Computed values

Ba2GaZrTe5 (space group Cmc21) was studied in r2SCAN+rVV10, where its mean Bader charge (Ba) equals 1.40 e, its mean Bader charge (Ga) equals 0.60 e, its mean Bader charge (Zr) equals 1.71 e and its mean Bader charge (Te) equals -1.02 e.

Na2PdF4 (space group P2_1/c, #14) was studied in r2SCAN, where its mean Bader charge (Na) equals 0.91 e, its mean Bader charge (Pd) equals 1.09 e and its mean Bader charge (F) equals -0.73 e.

Within r2SCAN, La2PdIn3 (space group Pmm2) is found to have a volume of 27.0 Å³/atom.

Within r2SCAN+rVV10, C13H14N2O2 (space group P-1) is found to have an electrons per atom (filled shells, C 2p) of 2.8, a band centre from the valence band top (filled shells, C 2p) of -4.40 eV, an electrons per atom (filled shells, H 1s) of 0.7, a band centre from the valence band top (filled shells, H 1s) of -5.18 eV, an electrons per atom (filled shells, O 2p) of 4.5 and a band centre from the valence band top (filled shells, O 2p) of -3.64 eV.

Within r2SCAN, LiAgO2 (space group P4_2/mmc, #131) is found to have a mean Bader charge (Li) of 0.89 e, a mean Bader charge (Ag) of 1.12 e and a mean Bader charge (O) of -1.00 e.

A neutral missing bismuth atom in MnPd6Bi (space group P4/mmm, #123) (32-atom cell) was studied in PBEsol, where its density of states within about 0.4 eV of the Fermi level equals 0.842 states/eV per atom, its spin polarisation near the Fermi level equals 7.80 %, its net spin moment of the cell equals 18.53 μB and its largest spin moment on one atom equals 3.980 μB.

Within r2SCAN, NaMoTeO6 (space group P-31c) is found to have a nearest neighbours (Te–O) of 1.95 Å, a nearest neighbours (Mo–O) of 1.96 Å and a nearest neighbours (Na–O) of 2.52 Å.

LaZrGa3 (space group Cmcm) was studied in r2SCAN, where its interband ε2 (0.5 eV) equals 31, its interband ε2 (0.75 eV) equals 27, its interband ε2 (1 eV) equals 24, its interband ε2 (1.25 eV) equals 22, its interband ε2 (1.5 eV) equals 22 and its interband ε2 (2 eV) equals 18.

Within r2SCAN + spin-orbit coupling, Ra2B2O5 (space group P-1, #2) is found to have a r2SCAN gap with the coupling of 4.00 eV.

Nd2Ni2Ga (space group Immm, #71) was studied in SevenNet-l3i5 (machine-learned potential), where its formation energy equals -0.49 eV/atom.

Within r2SCAN + spin-orbit coupling, electron carriers in Pt9Cu3B5 (space group P-62m, #189) (remark: The undoped crystal's own electrons and holes change the coefficient by 10 μV/K or more up to 10²¹ per cm³ at 300 K, up to 10²¹ at 600 K and up to 10²¹ at 900 K, and the second set's often at heavier doping and lower temperature too. Those values hang on the overlap, and on giving electrons and holes the same relaxation time. r2SCAN can close a real gap. HSE06 gives these bands no gap) is found to have a Seebeck coefficient at 900 K (doping 1e+18 per cm³) of -26 μV/K, a Seebeck coefficient at 900 K (doping 1e+19 per cm³) of -26 μV/K, a Seebeck coefficient at 900 K (doping 1e+20 per cm³) of -26 μV/K and a Seebeck coefficient at 900 K (doping 1e+21 per cm³) of -25 μV/K.

Within r2SCAN, Y4FeAl (space group C2/m) is found to have a states at the Fermi level per eV per atom of its element (Y 4d) of 0.67, a states at the Fermi level per eV per atom of its element (Fe 3d) of 0.64 and a states at the Fermi level per eV per atom of its element (Al 3p) of 0.26.

Within HSE06 + spin-orbit coupling, ZrSe5 (space group Cmcm, #63) is found to have a undoped carriers of each sign (300 K) of 2.4e+17 per cm³, a undoped carriers of each sign (600 K) of 4.4e+18 per cm³ and a undoped carriers of each sign (900 K) of 1.5e+19 per cm³.

Electron carriers in Y4SnTe4 (space group C2/m, #12) was studied in HSE06 + spin-orbit coupling, where its Seebeck coefficient at 600 K (doping 1e+18 per cm³) equals -51 μV/K, its Seebeck coefficient at 600 K (doping 1e+19 per cm³) equals -54 μV/K, its Seebeck coefficient at 600 K (doping 1e+20 per cm³) equals -69 μV/K and its Seebeck coefficient at 600 K (doping 1e+21 per cm³) equals -43 μV/K.

Cs2Te2 (space group Pbam, #55) was studied in r2SCAN+rVV10 and r2SCAN, where its electron Frohlich coupling equals 2.97, its electron polaron binding equals 33 meV, its electron polaron mass equals 2.4 m_e, its hole Frohlich coupling equals 2.33, its hole polaron binding equals 26 meV and its hole polaron mass equals 1.2 m_e.

Within r2SCAN+rVV10 shifted to the HSE06 gap, RbTlGeSe2S (space group C2/m, #12) is found to have a refractive index at long wavelengths of 2.42, an electronic permittivity of 5.86, a refractive index at 589 nm of 2.66, a birefringence at long wavelengths of 0.206, a birefringence at 589 nm of 0.258 and an onset of direct absorption at 1 per μm of 2.62 eV.

SmB6O8[B(OH)3](OH)5 (space group P-1, #2) was studied in r2SCAN+rVV10, where its mean Bader charge (Sm) equals 2.33 e, its mean Bader charge (H) equals 0.65 e, its mean Bader charge (B) equals 2.44 e and its mean Bader charge (O) equals -1.54 e.

Within r2SCAN+rVV10, P4/nmm ZrSiS(001) on Imma Zn2SnO4(100) [spinel (110)] is found to have a shortest distance across of 2.17 Å and an interface dipole of -0.539 eV.

Ta3Nb2Au (space group P4/mmm, #123) was studied in SevenNet-l3i5 (machine-learned potential) (remark: doubtful: it relaxed to a cell whose proportions differ from the given one's by over 8%), where its lowest optical phonon at the zone centre (negative if imaginary) equals 63.49 cm⁻¹.

Within PET-MAD-S 1.6 (machine-learned potential), Ti4ZnInN2 (space group P-6m2, #187) (-3% uniaxial strain along [1-100]) is found to have a volume of 13.4 Å³/atom.

Within LDA, Zr3In (space group Pm-3n, #223) is found to have a density of states within about 0.2 eV of the Fermi level of 1.170 states/eV per atom.

Within HSE06, quadruple perovskite ErCu3Fe4O12 (remark: 4f levels left out) is found to have a calculated least direct gap of 2.04 eV.

Within r2SCAN+U, CoMnP2O7 (space group P1, #1) is found to have a bulk modulus of 133 GPa.

Within r2SCAN+SOC, V2Ni2PtPd (space group Pmm2, #25) (-1.5% biaxial strain in the (100) plane) is found to have a volume of 12.6 Å³/atom.